Calculated properties

When PuF4 (ZrF4 type, C2/c) is measured, the refractive index is 1.577 (single crystal, at 589 nm, least principal value). Within r2SCAN+rVV10 shifted to the HSE06 gap, plutonium tetrafluoride (PuF4) (Fmmm) is found to have a long-wavelength limit of the optical refractive index n_∞ of 1.74, an ion-clamped dielectric constant of 3.04, a refractive index at 589 nm of 1.77, a Δn (long-wavelength limit) of 0.091, a birefringence at 589 nm of 0.100 and a V-number of 43.

ordered BaZr0.5Ti0.5N2 (P4mm) was studied in r2SCAN shifted to the HSE06 gap, where its long-wavelength limit of the optical refractive index n_∞ equals 2.59, its ion-clamped dielectric constant equals 6.70, its refractive index at 589 nm equals 2.78, its Δn (long-wavelength limit) equals 0.086, its birefringence at 589 nm equals 0.084 and its threshold energy for direct absorption of 1 per micrometer equals 1.92 eV.

RbCrP2S7 (C2) was studied in r2SCAN shifted to the HSE06 gap, where its long-wavelength limit of the optical refractive index n_∞ equals 2.22, its ion-clamped dielectric constant equals 4.92, its refractive index at 589 nm equals 2.33, its Δn (long-wavelength limit) equals 0.186, its birefringence at 589 nm equals 0.239 and its V-number equals 13.

Na3BiO(OH)4·2H2O (P-1) was studied in r2SCAN shifted to the HSE06 gap with spin–orbit coupling, where its long-wavelength limit of the optical refractive index n_∞ equals 1.69, its ion-clamped dielectric constant equals 2.87, its refractive index at 589 nm equals 1.73, its Δn (long-wavelength limit) equals 0.066, its birefringence at 589 nm equals 0.079 and its V-number equals 31.

Within r2SCAN shifted to the HSE06 gap, BaScF5 (C2/c) is found to have a long-wavelength limit of the optical refractive index n_∞ of 1.57, an ion-clamped dielectric constant of 2.48, a refractive index at 589 nm of 1.58, a Δn (long-wavelength limit) of 0.023, a birefringence at 589 nm of 0.024 and a V-number of 84.

In the lab, PbI2 (P-3m1) shows a refractive index of 2.7 and an electronic permittivity of 5.9 (along c, infrared reflectivity). 4H-lead iodide was studied in r2SCAN+rVV10 shifted to the HSE06 gap, where its long-wavelength limit of the optical refractive index n_∞ equals 2.46, its ion-clamped dielectric constant equals 6.04, its refractive index at 589 nm equals 2.65, its Δn (long-wavelength limit) equals 0.039, its birefringence at 589 nm equals 0.056 and its V-number equals 9.8.

SrCrAmO4 (I4mm) was studied in r2SCAN+U shifted to the HSE06 gap, where its long-wavelength limit of the optical refractive index n_∞ equals 2.11, its ion-clamped dielectric constant equals 4.46, its refractive index at 589 nm equals 2.19, its Δn (long-wavelength limit) equals 0.084, its birefringence at 589 nm equals 0.108 and its threshold energy for direct absorption of 1 per micrometer equals 2.74 eV.

Within r2SCAN shifted to the HSE06 gap, SrGe2F6 (C2/c) is found to have a long-wavelength limit of the optical refractive index n_∞ of 1.55, an ion-clamped dielectric constant of 2.40, a refractive index at 589 nm of 1.57, a Δn (long-wavelength limit) of 0.070, a birefringence at 589 nm of 0.084 and a V-number of 32.